{"compound": "Ni5SnSe2", "space_group": "I4/mmm", "method": "HSE06 hybrid DFT", "calculated bandgap [eV]": 0.00}
{"compound": "MoScLaO6", "space_group": "P312", "method": "r2SCAN meta-GGA", "electron Fröhlich coupling constant": 4.78, "polaron binding energy for electrons [meV]": 338, "mean energy of the longitudinal polar phonons [meV]": 65}